We ran r²SCAN+rVV10 on α-TiNI (Pmmn) and found that its shear modulus of elasticity is 33.1 GPa, its Young's modulus is 80.9 GPa, its Poisson coefficient is 0.22, its density ρ is 5.02 g/cc, its modulus of hydrostatic compression is 33.3 GPa and its A^U is 5.3.